Simulation summary

We ran DFT-r2SCAN on Zn2Sc2O5 in R3m (remark: without LO-TO splitting) and found that its maximum zone-center phonon frequency (no LO-TO splitting) is 690 cm⁻¹. We ran rVV10 on SiH3Br in Cmc2_1, No. 36 (at 4 gigapascals) and found that its frequency of the lowest Γ-point optical mode (negative values denote imaginary frequencies) is 58.05 cm⁻¹. We ran HSE06 with spin–orbit coupling on hexagonal Ge2Sb2Te5 and found that its a-axis Seebeck coefficient αa (undoped, T = 300 K) is 129 uV/K and its Seebeck coefficient Sc of the undoped material at 600 K is 298 uV/K. When Al2ScF9 in P-3m1, No. 164 is calculated with DFT-r2SCAN, the Sc 3d orbital occupancy per atom is 1.0, the normalized first moment of the occupied Sc 3d projected density of states about the VBM is -2.50 eV, the Al 3p orbital occupancy per atom is 0.5, the normalized first moment of the occupied Al 3p projected density of states about the VBM is -3.39 eV, the F 2p orbital occupancy per atom is 5.7 and the normalized first moment of the occupied F 2p projected density of states about the VBM is -1.82 eV. When SrO2H2 in Pnma, No. 62 is calculated with DFT-HSE06, the theoretical minimum direct band gap is 5.99 eV. We ran DFT-r2SCAN on Ca3Pd2Ag in P4/mmm and found that its optical reflectivity R at 450 nm is 56 %, its optical reflectivity R at 550 nm is 67 %, its optical reflectivity R at 633 nm is 78 % and its optical reflectivity R at 650 nm is 79 %. We ran DFT-r2SCAN on Ga3Mn4Mo2C3 in C2/c, No. 15 and found that its maximum ρλ over the transport axes is 29.5 ×10⁻¹⁶ Ω m² and its current spin polarization is -31 %. When ScNi3Si2 in C2/m is calculated with DFT-r2SCAN, the net magnetic moment μ is 0.04 μB per atom. When Al3CuLu2 in Cm, No. 8 is calculated with DFT-r2SCAN, the average nearest-neighbor distance at the 16-coordinate Lu site is 3.238 angstrom. We ran r2SCAN with spin–orbit coupling on electrons in CdHgS2 in P-4m2, No. 115 (remark: The undoped crystal's own electrons and holes change the coefficient by 10 μV/K or more up to 10¹⁸ per cm³ at 900 K, and the second set's often at heavier doping and lower temperature too. Those values hang on the gap, and on giving electrons and holes the same relaxation time. r2SCAN usually makes a gap too narrow. HSE06 gives these bands a gap of 1.22 eV) and found that its absolute Seebeck coefficient S(T = 300 K) at doping level N = 1e+18 cm⁻³ is -189 uV/K and its absolute Seebeck coefficient S(T = 300 K) at doping level N = 1e+19 cm⁻³ is -63 uV/K. When Fe6TiGe6 in P6/mmm, No. 191 is calculated with DFT-r2SCAN, the MCIA on MgO(001) (mismatch ≤ 2%) is 177 Å² and the ε_misfit on MgO(001) (best simple lattice match) is 16.3 %. When the Cu_Pb defect in Ga3Pb3Ge2SbO14 in P321, No. 150 (1 out of 6) is calculated with DFT-r2SCAN, the net magnetic moment of the simulation cell (spin only) is 1 μB and the highest spin magnetic moment among all atomic sites is 0.671 μB. We ran DFT-r2SCAN on NaRuC2O6 in R-3, No. 148 and found that its TCW is -30 K. We ran DFT-HSE06 on ThSrLi2F8 in I-4, No. 82 and found that its theoretical minimum direct band gap is 9.75 eV, its theoretical band-gap energy (incl. SOC) is 9.58 eV and its theoretical min. direct gap (incl. SOC) is 9.58 eV. We ran DFT-r2SCAN on Pt2MnAl in P4/mmm and found that its shear modulus G is 86.7 GPa, its Young's modulus is 225 GPa, its ν is 0.30, its calculated density is 13.5 g/cm³, its modulus of hydrostatic compression is 188 GPa and its universal elastic anisotropy (AU) is 0.47. We ran DFT-r2SCAN on Mg5Ca4Sr in P4/mmm, No. 123 and found that its Sr 4d projected DOS at the Fermi level (states/eV per Sr atom) is 1.06 and its Ca 3d projected DOS at the Fermi level (states/eV per Ca atom) is 0.84. We ran r2SCAN+rVV10 with independent particles and HSE06's gap on IrAgK2Br6 in P-3m1, No. 164 and found that its Abbe number is 18.5, its difference in optical absorption threshold between polarizations is 0.04 eV, its ion-clamped dielectric constant within the independent-particle approximation (IPA) is 3.71, its photovoltaic efficiency limit for an absorber thickness of 500 nm is 3.1 % and its linear absorption coefficient at a wavelength of 589 nm is 0.00 per μm. We ran r2SCAN+rVV10 on SnBaP in P4/nmm, No. 129 and found that its optical reflectivity R at 450 nm is 26 %, its optical reflectivity R at 550 nm is 35 %, its optical reflectivity R at 633 nm is 40 % and its optical reflectivity R at 650 nm is 39 %. When ScLaS3 in Pnma, No. 62 (for T = 300 K) is calculated with DFT-r2SCAN, the lattice thermal conductivity along the a axis is 2.7 W/(m·K), the κ_lat (b axis) is 2.5 W/(m·K) and the κL,c is 2.1 W/(m·K). We ran DFT-r2SCAN on amorphous 48.2In2O3–33.6Ga2O3–18.2SiO2 (mol%) (remark: a learned potential made the glass) and found that its low-frequency dielectric constant is 13.471. When C8H10BLiO10 in P-1, No. 2 is calculated with r2SCAN+rVV10, the E_form is -0.89 eV/atom. When the (114) facet of Sn3Pt10Co2Ca in P4/mmm, No. 123 is calculated with DFT-r2SCAN (remark: on (114), O next to Ca, H to Pt), the activation barrier Ea for H2O(ads) dissociation calculated with the r2SCAN functional is 0.56 eV and the H2O dissociation TS energy (r2SCAN) is -0.26 eV. When the Vac_Se defect in In2BaSe4 in Fddd, No. 70 (32h site at (0.0, 0.25, 0.66)) is calculated with r2SCAN+rVV10 with HSE06 band edges (remark: further charges may be stable), the zero-phonon line (ZPL) for hole capture at q = +1 is 1.43 eV, the reorganization energy for hole capture by the q = +1 defect is 1.31 eV, the mean phonon energy Eph for capture of a hole by the +1 charge state is 10 meV, the lower-bound estimate of the Huang–Rhys parameter S for hole trapping in charge state +1 is 136.8 and the classical barrier for nonradiative hole capture in charge state +1 is 0.00 eV. We ran DFT-r2SCAN on Pt2Ni2Mo in C2/m, No. 12 and found that its nearest-neighbour Ni–Ni distance is 2.59 angstrom, its shortest Mo–Ni bond length is 2.60 angstrom and its shortest Ni–Pt bond length is 2.60 angstrom. We ran DFT-r2SCAN on amorphous Ni71Cu20Si9 (remark: a learned potential made the glass) and found that its mass density (ρ) is 8.618 g/cm³, its mean coordination number is 12.2, its mean nearest-neighbour bond distance is 2.481 angstrom and its ΔEf is -0.003 eV/atom. We ran r2SCAN+D3(BJ)-ATM on V2CuF12 in P-1, No. 2 and found that its net magnetic moment μ is 0.07 μB per atom. We ran r2SCAN+U on the (11-20) surface of Na2UF6 in P-3 (ending in half a plane of F over half a plane of F and F) and found that its on-site magnetic moment μ of the outermost U atoms is 1.64 μB. We ran DFT-HSE06 on the (001) facet of zeta-Fe2N-type CV2 (12.5 Å thin film) (remark: doubtful: it includes the strain energy of another functional's geometry) and found that its γ_surf is 3.34 J/m². We ran r2SCAN+U and HSE06 on Cr4OF11 in P1, No. 1 (remark: signs depend on the cell's orientation) and found that its piezoelectric stress coefficient e21 is 0.04 C m⁻², its piezoelectric stress coefficient e22 is -0.05 C m⁻², its piezoelectric stress coefficient e23 is -0.02 C m⁻², its piezoelectric stress coefficient e24 is -0.05 C m⁻², its piezoelectric stress coefficient e25 is 0.03 C m⁻² and its piezoelectric stress coefficient e26 is -0.03 C m⁻². When the Vac_Co^× defect (next to 8 Co and 4 Cr) in Co3Cr in P4/mmm, No. 123 (supercell size: 32 atoms) is calculated with DFT-r2SCAN, the mean radial displacement of the defect's first coordination shell (positive outward) is -0.025 angstrom and the maximum atomic displacement in the host lattice is 0.043 angstrom. When GaPd7Ca2P3 in I-4m2, No. 119 is calculated with DFT-r2SCAN, the second-order elastic constant C11 is 182 GPa, the second-order elastic constant C12 is 77.9 GPa, the second-order elastic constant C13 is 118 GPa, the second-order elastic constant C33 is 179 GPa, the second-order elastic constant C44 is 43.0 GPa and the second-order elastic constant C66 is 23.4 GPa. When the (0001) facet of SnAl2Au2 in P6_3/mmc, No. 194 (outermost layer half a layer of Sn, subsurface Au) is calculated with DFT-r2SCAN, the change in distance of the outermost Sn atoms from the slab midplane on relaxation is -0.25 angstrom.